{"formula": "Ag2MgS4Si", "sg": "I-42m, tetragonal", "xc": "DFT-r2SCAN", "density [g/cm³]": 3.79, "decomposition energy (negative if stable) [meV/atom]": 29, "cohesive energy (E_coh) [eV atom⁻¹]": 3.75}
{"formula": "Rb5CuO2(CO3)", "sg": "Pmm2", "xc": "DFT-r2SCAN", "E_above_hull [meV/atom]": 42, "cohesive energy (E_coh) [eV atom⁻¹]": 3.92, "density [g/cm³]": 3.42}
{"formula": "O4Sn3", "sg": "Pbam, orthorhombic", "case": "T/K = 600", "xc": "DFT-r2SCAN", "median mean free path (MFP) of heat-conducting phonons [nm]": 13, "median vg (heat carriers) [km s⁻¹]": 2.3, "thermal-conductivity-weighted median phonon lifetime [ps]": 5.2}
{"formula": "In4Sc3Zr2", "sg": "C2/m, monoclinic", "xc": "DFT-r2SCAN", "Sc 3d partial density of states at the Fermi level per eV per Sc atom": 0.70, "Zr 4d partial density of states at the Fermi level per eV per Zr atom": 0.88, "In 5s partial density of states at the Fermi level per eV per In atom": 0.013, "In 5p partial density of states at the Fermi level per eV per In atom": 0.19}
{"formula": "Cd2ZnO3", "sg": "Imm2", "case": "In on Cd's site, in the growth that favours it most", "xc": "r²SCAN with HSE06 band edges", "remark": "further charges may be stable; Its formation energy is below zero at every Fermi level, so either the crystal takes up this defect in bulk, or a competing phase that would limit it isn't listed", "formation energy E_f of the defect with charge +1 for a Fermi level at the top of the valence band [eV]": -2.01, "formation energy E_f of the defect with charge 0 for a Fermi level at the top of the valence band [eV]": -0.77}
{"formula": "AgBO2", "sg": "Cc, monoclinic", "xc": "DFT-PBEsol", "isotropic aggregate VS [km s⁻¹]": 1.633, "Debye temperature ΘD from the average sound velocity [K]": 224.1}
{"formula": "Co6Sc3TiZr2", "sg": "Cmmm, orthorhombic", "xc": "PET-OMat-S (machine-learned potential)", "isotropic aggregate VS [km s⁻¹]": 2.851, "Debye temperature ΘD from the average sound velocity [K]": 382.0}
{"formula": "Sc2Se2Te", "sg": "Immm, orthorhombic", "xc": "r²SCAN+rVV10", "ratio of bulk modulus to shear modulus": 1.52, "longitudinal sound velocity [km s⁻¹]": 4.41, "S-wave velocity VS [km s⁻¹]": 2.61, "average sound speed v_avg [km s⁻¹]": 2.89, "Debye temperature TD [K]": 288, "κL,min [W/m·K]": 0.60}
{"formula": "B2HfNi5O10", "sg": "Pnma, orthorhombic", "xc": "r²SCAN+U", "Ni spin moment magnitude (with SOC) [μB]": 1.68}
{"formula": "NiAs-type CuSn", "sg": "P6_3/mmc, hexagonal", "case": "sheared by +4.5% between the [0001] and [11-20] axes", "xc": "DFT-HSE06", "lowest zone-center optical phonon frequency (negative if imaginary) [cm^-1]": 88.74}
{"formula": "Ga4GeO7", "sg": "Pmn2_1, orthorhombic", "xc": "DFT-r2SCAN", "ΔHf [eV atom⁻¹]": -1.82}
{"formula": "GaCr3VSe8", "sg": "R3m", "xc": "r²SCAN with spin–orbit coupling", "V orbital moment for magnetization along the c axis [μB]": -0.032, "orbital magnetic moment of vanadium with spins along the a axis [μB]": -0.042}
{"formula": "CoPdV6", "sg": "Pm-3, cubic", "xc": "DFT-r2SCAN", "electric field gradient (EFG) Vzz at vanadium nuclei [×10²¹ V/m²]": 2.56, "EFG asymmetry (V)": 0.16, "magnitude of CQ(V) [MHz]": 3.22, "highest nuclear quadrupole resonance frequency of vanadium [MHz]": 0.689, "electric field gradient (EFG) Vzz at cobalt nuclei [×10²¹ V/m²]": 0.00, "electric field gradient (EFG) Vzz at palladium nuclei [×10²¹ V/m²]": 0.00}
{"formula": "Sr4BiNTe", "sg": "I4mm", "xc": "r²SCAN with spin–orbit coupling", "remark": "The undoped crystal's own electrons and holes change the coefficient by 10 μV/K or more up to 10¹⁸ per cm³ at 900 K, and the second set's often at heavier doping and lower temperature too. Those values hang on the gap, and on giving electrons and holes the same relaxation time. r2SCAN usually makes a gap too narrow. HSE06 gives these bands a gap of 0.94 eV", "equilibrium electron-hole pair density of the undoped crystal at 600 K [cm⁻³]": 2.3e+16, "equilibrium electron-hole pair density of the undoped crystal at 900 K [cm⁻³]": 5.1e+17}
{"formula": "CuGaHg2S4", "sg": "I-4, tetragonal", "xc": "DFT-r2SCAN", "Cu-projected ⟨ωph⟩ [cm^-1]": 115, "Hg-projected ⟨ωph⟩ [cm^-1]": 56, "Ga-projected ⟨ωph⟩ [cm^-1]": 177, "S-projected ⟨ωph⟩ [cm^-1]": 257}
{"formula": "NdPt2Ge2", "sg": "P4/nmm", "xc": "DFT-r2SCAN", "position of the reflectivity dip [nm]": 500, "dip reflectivity R_dip [%]": 36}
{"formula": "Nb2S2Se4Ta", "sg": "Cm, monoclinic", "xc": "r²SCAN+rVV10", "calculated band gap [eV]": 0.00}
{"formula": "AlC2Ti4Zn", "sg": "P-6m2, hexagonal", "xc": "DFT-r2SCAN", "real part of the dielectric constant at a wavelength of 633 nm": 4.2, "imaginary relative permittivity (2nk) at 633 nm": 12}
{"formula": "BaLa2Zn2", "sg": "Cmmm", "xc": "DFT-r2SCAN", "ΔHf [eV atom⁻¹]": -0.15}
{"formula": "CoAuSe2", "sg": "R-3m", "xc": "r²SCAN with spin–orbit coupling", "remark": "The undoped crystal's own electrons and holes change the coefficient by 10 μV/K or more up to 10²⁰ per cm³ at 300 K, up to 10²⁰ at 600 K and up to 10²¹ at 900 K, and the second set's often at heavier doping and lower temperature too. Those values, of which some even have their sign reversed, hang on the overlap, and on giving electrons and holes the same relaxation time. r2SCAN can close a real gap. HSE06 gives these bands a gap of 0.36 eV", "Seebeck coefficient at zero doping and 300 K with 1/τ(E) ∝ DOS(E) [μV K⁻¹]": -3, "Seebeck coefficient at zero doping and 600 K with 1/τ(E) ∝ DOS(E) [μV K⁻¹]": -5, "Seebeck coefficient at zero doping and 900 K with 1/τ(E) ∝ DOS(E) [μV K⁻¹]": -10}
{"formula": "MgZnSSe", "sg": "P-4m2", "case": "+1% biaxial strain in the (001) plane", "xc": "r²SCAN+D4", "lowest zone-center optical phonon frequency (negative if imaginary) [cm^-1]": 58.13, "average high-frequency dielectric constant": 4.893, "long-wavelength index of refraction (isotropic average)": 2.212, "Δn (ne − no)": -0.042}
{"formula": "NbMoN", "sg": "P4/nmm", "xc": "DFT-r2SCAN", "lowest zone-center optical phonon frequency (negative if imaginary) [cm^-1]": 141.7}
{"formula": "Ga2RhSr6", "sg": "P-62m, hexagonal", "xc": "DFT-r2SCAN", "ħω_p [eV]": 1.92, "RMS Fermi velocity [×10⁵ m/s]": 3.58, "interconnect figure of merit ρλ [×10⁻¹⁶ Ω m²]": 55.4, "ωp,min [eV]": 1.35, "largest principal plasma frequency [eV]": 2.73, "resistivity scaling figure of merit ρλ for the best axis [×10⁻¹⁶ Ω m²]": 34.3}
{"formula": "BGa2InP4", "sg": "R3m, rhombohedral", "case": "biaxial ε∥ = +1%, (0001) plane", "xc": "GFN1-xTB (tight binding)", "lowest zone-center optical phonon frequency (negative if imaginary) [cm^-1]": 44.84}